Q: What does DFT-r2SCAN give for BaIrAl3 in Pm-3m?
A: The Ba 5d partial density of states at the Fermi level per eV per Ba atom is 0.30, the Ir 5d partial density of states at the Fermi level per eV per Ir atom is 0.20 and the Al 3p partial density of states at the Fermi level per eV per Al atom is 0.10.

Q: What does DFT-r2SCAN give for ZrNbGeC in P-3m1?
A: The optical dielectric constant (real part, 633 nm) is 6.5 and the ε2 at 633 nm is 19.

Q: What does DFT-r2SCAN give for Zn2IrRh3 in P4/mmm?
A: The enthalpy of formation is -0.24 eV atom⁻¹.

Q: What does vdW-DF-C09 give for Nb2ReS6 in Cm?
A: The volume is 17.7 A^3/atom.

Q: What does DFT-r2SCAN give for Zr3HfN in Pmn2_1?
A: The 44 component of the elastic stiffness tensor in Voigt notation is 55.7 GPa, the 55 component of the elastic stiffness tensor in Voigt notation is 74.9 GPa and the 66 component of the elastic stiffness tensor in Voigt notation is 42.1 GPa.

Task: estimate the r²SCAN+rVV10 result for C13H15Cl2NO2 in P-1.
Answer: 24 component of the elastic stiffness tensor in Voigt notation -0.9 GPa, 25 component of the elastic stiffness tensor in Voigt notation -5.1 GPa, 26 component of the elastic stiffness tensor in Voigt notation -3.9 GPa, 34 component of the elastic stiffness tensor in Voigt notation 1.2 GPa, 35 component of the elastic stiffness tensor in Voigt notation -4.5 GPa and 36 component of the elastic stiffness tensor in Voigt notation -2.7 GPa

Task: estimate the GFN1-xTB (tight binding) result for In2PAs in P2_1/m.
Answer: lowest ω_opt(Γ) (< 0 if imaginary) 22.68 cm-1

Q: What does DFT-r2SCAN give for Pt3La in R-3m?
A: The nearest-neighbour Pt–Pt distance is 2.71 Å and the nearest-neighbour La–Pt distance is 3.11 Å.

Q: What does DFT-r2SCAN give for SrPt2SbAs in P4/nmm?
A: The Sr 4d partial density of states at the Fermi level per eV per Sr atom is 0.39, the Pt 5d partial density of states at the Fermi level per eV per Pt atom is 0.43, the Sb 5s partial density of states at the Fermi level per eV per Sb atom is 0.039, the Sb 5p partial density of states at the Fermi level per eV per Sb atom is 0.60, the As 4s partial density of states at the Fermi level per eV per As atom is 0.097 and the As 4p partial density of states at the Fermi level per eV per As atom is 0.42.

Task: estimate the r²SCAN+rVV10 result for K3CsH4 in I4/mmm.
Answer: E_hull 31 meV per atom, cohesive energy (E_coh) 1.89 eV atom⁻¹ and D_calc 2.12 g/cc

Q: What does r²SCAN+rVV10 give for Hf4PTe5 in C2/m?
A: The ⟨ε2^inter⟩ (800–2500 nm) is 11.

Q: What does DFT-HSE06 give for a disordered solid solution of CaV0.75Zr0.25O3 in Pnma?
A: The calculated bandgap is 1.96 eV.

Q: What does r²SCAN+rVV10 give for ZrHSeCl in R3m?
A: The B/G ratio is 1.62, the compressional wave velocity is 4.07 km s⁻¹, the sound velocity vT (shear mode) is 2.37 km s⁻¹, the Debye velocity is 2.63 km s⁻¹, the Debye temperature is 299 K and the minimum lattice thermal conductivity is 0.71 W/mK.

Q: What does r²SCAN + SOC give for holes in Ba2GaSbO in P21/m (remark: The undoped crystal's own electrons and holes change the coefficient by 10 μV/K or more up to 10¹⁹ per cm³ at 600 K and up to 10²⁰ at 900 K, and the second set's often at heavier doping and lower temperature too. Those values, of which some even have their sign reversed, hang on the gap, and on giving electrons and holes the same relaxation time. r2SCAN usually makes a gap too narrow. HSE06 gives these bands a gap of 0.51 eV)?
A: The maximum PF/τ at 300 K is 8.7 ×10¹⁰ W/(m K² s) and the maximum PF/τ at 900 K is 24 ×10¹⁰ W/(m K² s).

Q: What does DFT-r2SCAN give for a neutral H interstitial defect in Al4Cu in I4/mmm (calculated in a cell of 25 atoms)?
A: The maximum host-atom displacement Δr_max is 0.119 Å.

Task: estimate the r²SCAN+D3(BJ) result for ClBr in P2_1/c.
Answer: calculated direct gap Eg,dir 1.679 eV